[PET-OMAD-S (machine-learned potential)] tetragonal CsZnAs in #129 (remark: without LO-TO splitting): highest Γ-point phonon frequency = 207 cm^-1
[DFT-r2SCAN] orthorhombic Ti4BN2 in #63: avg. Im ε_inter for λ from 800 to 2500 nm = 38
[DFT-r2SCAN] cubic LiPdH3(210) slab in #221: surface formation energy = 0.8 J/m2
[DFT-r2SCAN] cubic ErNi4Cd in #216: C11 = 230 GPa, C12 = 111 GPa, C44 = 80.0 GPa
[DFT-r2SCAN] monoclinic WIr3Si4 in #12: density = 12.75 g cm⁻³, energy relative to the most stable decomposition products = 40 meV/atom, E_coh per atom = 6.58 eV/atom, total density of states (TDOS) at EF = 0.33 per eV per atom
[DFT-HSE06] monoclinic In3ZrS6 in #11: calculated bandgap = 0.0 eV
[r2SCAN+rVV10 with HSE06 band edges] Ag2Al2TeSe3 in C2, Fe on Al's site: zero-phonon line (ZPL) for hole capture at q = -1 = 1.31 eV, relaxation energy E_rel (hole capture, initial charge -1) = 0.12 eV, photoluminescence peak energy for radiative recombination of a valence-band hole with the defect in charge state -1 = 1.19 eV, PL FWHM (300 K, hole capture, initial charge -1) = 0.19 eV
[DFT-r2SCAN] tetragonal CuAmOTe in #129: saturation magnetization = 0.90 T, spin polarization ratio at the Fermi level = 70 %
[r2SCAN with HSE06's shift] amorphous Sn0.39Zn0.31Ge0.3O1.69 (remark: a learned potential made the glass): refractive index (633 nm) = 1.967
[r2SCAN+rVV10 with HSE06 band edges] Al(100) on a monoclinic Ga2O3(100) substrate (remark: this method failed a lab check: a barrier's change between two metals on one substrate): Schottky barrier to the conduction band = -0.05 eV, Schottky barrier to the valence band = 4.22 eV
[DFT-r2SCAN] orthorhombic NiPd3Sn2 in #72: Drude plasma energy ħΩ_p = 2.83 eV, root mean square (RMS) electron velocity on the Fermi surface = 4.76 ×10⁵ m/s, ρ0λ product = 32.7 ×10⁻¹⁶ Ω m², ħω_p,min = 2.39 eV, maximum plasma energy ħω_p = 3.13 eV, product of resistivity and electron mean free path along the most favourable axis = 26.9 ×10⁻¹⁶ Ω m²
[DFT-r2SCAN] orthorhombic Sc3Mg4Pd4 in #71: ρλ along the worst axis = 17.2 ×10⁻¹⁶ Ω m²